Calculated properties

With r²SCAN, we obtain for BaCu2O2 (barium copper oxide) in I41/amd, #141 a CBM effective mass of 0.38 m₀.
With r²SCAN, we obtain for Sc2PtZn in P4/mmm an interband imaginary permittivity ε″ at 0.5 eV of 52, an interband imaginary permittivity ε″ at 0.75 eV of 20, an interband imaginary permittivity ε″ at 1 eV of 23, an interband imaginary permittivity ε″ at 1.25 eV of 21, an interband imaginary permittivity ε″ at 1.5 eV of 17 and an interband imaginary permittivity ε″ at 2 eV of 9.8.
With r²SCAN+rVV10, we obtain for Sb33Te52Se15 glass (remark: a learned potential made the glass) a material density of 5.726 g/cc, a Young's modulus of 19.645 GPa, an average CN of 2.630, an avg. bond length of 2.837 Å and a formation energy per atom (E_form) of -0.026 eV atom⁻¹.
Calculations on a Si antisite on the C site next to vanadium at the Si position in 4H-silicon carbide with r²SCAN yield an ε(2+/3+) − E_v of -0.12 eV, an ε(+/2+) − E_v of -0.05 eV, an ε(0/+) − E_v of 1.19 eV and an ε(-/0) − E_v of 1.92 eV.